Calculated properties

Calculations on the Ca-Rh-Ag compound Ca₄RhAg (C2/c) with r²SCAN yield an energy above the hull (EAH) of 0.0 meV per atom, a cohesive energy Ec of 3.08 eV/atom, a total DOS at the Fermi energy of 0.55 per eV per atom, a bare electronic specific heat coefficient γ of 7.74 mJ/(mol K²) and a ρ of 3.52 g cm⁻³. Calculations on the Mg-Pt-Cu-Zn compound Mg₃Pt₃CuZn₂ (P6̄2m) with r²SCAN yield an energy above the hull (EAH) of 77 meV per atom, a cohesive energy Ec of 3.81 eV/atom, a total DOS at the Fermi energy of 0.26 per eV per atom, a bare electronic specific heat coefficient γ of 5.58 mJ/(mol K²), a ρ of 10.64 g cm⁻³ and a spin-orbit-corrected formation energy per atom of -0.563 eV/atom. With r²SCAN, we obtain for the Mg-Zn-Ga compound Mg₂Zn₂Ga₃ (C2/m) an energy above the hull (EAH) of 104 meV per atom, a cohesive energy Ec of 2.16 eV/atom, a total DOS at the Fermi energy of 0.32 per eV per atom, a bare electronic specific heat coefficient γ of 5.25 mJ/(mol K²) and a ρ of 5.17 g cm⁻³. With r²SCAN, we obtain for the magnesium titanium iridium boride Mg₂TiIr₅B₂ (P4/mbm) an energy above the hull (EAH) of 8 meV per atom, a cohesive energy Ec of 6.27 eV/atom, a total DOS at the Fermi energy of 0.21 per eV per atom, a bare electronic specific heat coefficient γ of 4.9 mJ/(mol K²), a ρ of 13.59 g cm⁻³ and a spin-orbit-corrected formation energy per atom of -0.639 eV/atom. Calculations on the Y-Pt-Au-Ga compound Y₂PtAuGa₄ (Amm2) with r²SCAN yield an energy above the hull (EAH) of 0.0 meV per atom, a cohesive energy Ec of 4.47 eV/atom, a total DOS at the Fermi energy of 0.23 per eV per atom, a bare electronic specific heat coefficient γ of 4.40 mJ/(mol K²), a ρ of 9.48 g cm⁻³ and a spin-orbit-corrected formation energy per atom of -0.886 eV/atom. Calculations on Y5Ir4Ag (P4/mmm) with r²SCAN yield an energy above the hull (EAH) of 6 meV per atom, a cohesive energy Ec of 5.98 eV/atom, a total DOS at the Fermi energy of 0.32 per eV per atom, a bare electronic specific heat coefficient γ of 7.5 mJ/(mol K²), a ρ of 10.58 g cm⁻³ and a spin-orbit-corrected formation energy per atom of -0.760 eV/atom. With r²SCAN, we obtain for the Ta-Ni-Ir compound TaNi₂Ir (P4/mmm) an energy above the hull (EAH) of 27 meV per atom, a cohesive energy Ec of 6.57 eV/atom, a total DOS at the Fermi energy of 0.21 per eV per atom, a bare electronic specific heat coefficient γ of 1.96 mJ/(mol K²), a ρ of 15.6 g cm⁻³ and a spin-orbit-corrected formation energy per atom of -0.473 eV/atom. With r²SCAN, we obtain for HfZr₂Ni₃PdAs₄ (Pm) an energy above the hull (EAH) of 38 meV per atom, a cohesive energy Ec of 5.14 eV/atom, a total DOS at the Fermi energy of 0.14 per eV per atom, a bare electronic specific heat coefficient γ of 3.6 mJ/(mol K²), a ρ of 8.55 g cm⁻³ and a spin-orbit-corrected formation energy per atom of -0.844 eV/atom. Calculations on Sc2AgAu4Al (R-3m) with r²SCAN yield an energy above the hull (EAH) of 48 meV per atom, a cohesive energy Ec of 4.19 eV/atom, a total DOS at the Fermi energy of 0.46 per eV per atom, a bare electronic specific heat coefficient γ of 8.64 mJ/(mol K²), a ρ of 11.79 g cm⁻³ and a spin-orbit-corrected formation energy per atom of -0.682 eV/atom. Calculations on the Hf-Ni-Rh-Al compound HfNiRhAl (F4̄3m) with r²SCAN yield an energy above the hull (EAH) of 54 meV per atom, a cohesive energy Ec of 5.83 eV/atom, a total DOS at the Fermi energy of 0.31 per eV per atom, a bare electronic specific heat coefficient γ of 2.96 mJ/(mol K²), a ρ of 10.37 g cm⁻³ and a spin-orbit-corrected formation energy per atom of -0.822 eV/atom. With r²SCAN, we obtain for the La-Ni-Pd compound La₃NiPd₂ (P2₁/m) an energy above the hull (EAH) of 18 meV per atom, a cohesive energy Ec of 4.74 eV/atom, a total DOS at the Fermi energy of 0.75 per eV per atom, a bare electronic specific heat coefficient γ of 10.56 mJ/(mol K²) and a ρ of 7.72 g cm⁻³. With r²SCAN, we obtain for Ba2InGa2 (C2/c) an energy above the hull (EAH) of 98 meV per atom, a cohesive energy Ec of 2.91 eV/atom, a total DOS at the Fermi energy of 0.61 per eV per atom, a bare electronic specific heat coefficient γ of 7.15 mJ/(mol K²) and a ρ of 5.47 g cm⁻³. With r²SCAN, we obtain for La3Ni7Ga4 (C2/m) an energy above the hull (EAH) of 57 meV per atom, a cohesive energy Ec of 4.44 eV/atom, a total DOS at the Fermi energy of 0.53 per eV per atom, a bare electronic specific heat coefficient γ of 17.5 mJ/(mol K²) and a ρ of 7.87 g cm⁻³. Calculations on the zirconium rhenium nitride Zr₄Re₂N (Fd3̄m) with r²SCAN yield an energy above the hull (EAH) of 68 meV per atom, a cohesive energy Ec of 6.82 eV/atom, a total DOS at the Fermi energy of 0.62 per eV per atom, a bare electronic specific heat coefficient γ of 10.22 mJ/(mol K²), a ρ of 10.42 g cm⁻³ and a spin-orbit-corrected formation energy per atom of -0.719 eV/atom. Calculations on the strontium calcium nitride Sr₇CaN₃ (P3m1) with r²SCAN+rVV10 yield an energy above the hull (EAH) of 40 meV per atom, a cohesive energy Ec of 3.33 eV/atom, a total DOS at the Fermi energy of 0.28 per eV per atom, a bare electronic specific heat coefficient γ of 7.3 mJ/(mol K²) and a ρ of 3.31 g cm⁻³. With r²SCAN, we obtain for Ca3MgAg2 (P4/mmm) an energy above the hull (EAH) of 48 meV per atom, a cohesive energy Ec of 2.49 eV/atom, a total DOS at the Fermi energy of 0.80 per eV per atom, a bare electronic specific heat coefficient γ of 11.34 mJ/(mol K²) and a ρ of 3.68 g cm⁻³. With r²SCAN, we obtain for the Co-Zn compound Co₃Zn₅ (Cmmm) an energy above the hull (EAH) of 65 meV per atom, a cohesive energy Ec of 2.70 eV/atom, a total DOS at the Fermi energy of 0.29 per eV per atom, a bare electronic specific heat coefficient γ of 5.52 mJ/(mol K²) and a ρ of 8.37 g cm⁻³. With r²SCAN, we obtain for ScZrPt4Si2 (Amm2) an energy above the hull (EAH) of 0.0 meV per atom, a cohesive energy Ec of 6.40 eV/atom, a total DOS at the Fermi energy of 0.29 per eV per atom, a bare electronic specific heat coefficient γ of 5.44 mJ/(mol K²), a ρ of 12.63 g cm⁻³ and a spin-orbit-corrected formation energy per atom of -1.161 eV/atom. Calculations on the Hf-Ir-Au-Zn compound HfIrAuZn (I4̄m2) with r²SCAN yield an energy above the hull (EAH) of 100 meV per atom, a cohesive energy Ec of 5.16 eV/atom, a total DOS at the Fermi energy of 0.14 per eV per atom, a bare electronic specific heat coefficient γ of 1.32 mJ/(mol K²), a ρ of 16.28 g cm⁻³ and a spin-orbit-corrected formation energy per atom of -0.582 eV/atom. Calculations on the Sr-Mg-In compound SrMg₂In₄ (I4/mmm) with r²SCAN yield an energy above the hull (EAH) of 62 meV per atom, a cohesive energy Ec of 2.41 eV/atom, a total DOS at the Fermi energy of 0.41 per eV per atom, a bare electronic specific heat coefficient γ of 6.79 mJ/(mol K²) and a ρ of 5.44 g cm⁻³. With r²SCAN, we obtain for the yttrium scandium silicide YScSi₂ (Amm2) an energy above the hull (EAH) of 32 meV per atom, a cohesive energy Ec of 5.22 eV/atom, a total DOS at the Fermi energy of 0.50 per eV per atom, a bare electronic specific heat coefficient γ of 4.76 mJ/(mol K²) and a ρ of 3.95 g cm⁻³. With r²SCAN+rVV10, we obtain for the sodium manganese telluride Na₃Mn₂Te₄ (C2/c) an energy above the hull (EAH) of 36 meV per atom, a cohesive energy Ec of 3.07 eV/atom, a total DOS at the Fermi energy of 0.10 per eV per atom, a bare electronic specific heat coefficient γ of 2.16 mJ/(mol K²), a ρ of 4.36 g cm⁻³ and a spin-orbit-corrected formation energy per atom of -0.802 eV/atom. With r²SCAN, we obtain for MoMnCo2 (Fm-3m) an energy above the hull (EAH) of 47 meV per atom, a cohesive energy Ec of 4.64 eV/atom, a total DOS at the Fermi energy of 0.30 per eV per atom, a bare electronic specific heat coefficient γ of 2.84 mJ/(mol K²) and a ρ of 8.81 g cm⁻³. With r²SCAN, we obtain for the Rh-Au-Ga compound Rh₄AuGa₃ (P4/mmm) an energy above the hull (EAH) of 50 meV per atom, a cohesive energy Ec of 4.72 eV/atom, a total DOS at the Fermi energy of 0.42 per eV per atom, a bare electronic specific heat coefficient γ of 7.92 mJ/(mol K²), a ρ of 11.99 g cm⁻³ and a spin-orbit-corrected formation energy per atom of -0.507 eV/atom.